First-principles data

## monoclinic As1 P3 Si2 Zn2 in C2, No. 5, V_Si, in the growth that favours it most
r2SCAN with HSE06 band edges results
remark: further charges may be stable
formation energy at the VBM for charge state +2: 1.43 eV
formation energy at the VBM for charge state +1: 1.76 eV
formation energy at the VBM for charge state 0: 2.41 eV
formation energy at the VBM for charge state -1: 4.18 eV
formation energy at the VBM for charge state -2: 5.67 eV
formation energy at the VBM for charge state -3: 7.25 eV

## orthorhombic Al3 Mo12 Si1 in Pmmm, No. 47
r²SCAN results
EFG V_zz (Si): -0.21 ×10²¹ V/m²
EFG asymmetry parameter η at the Si site: 0.45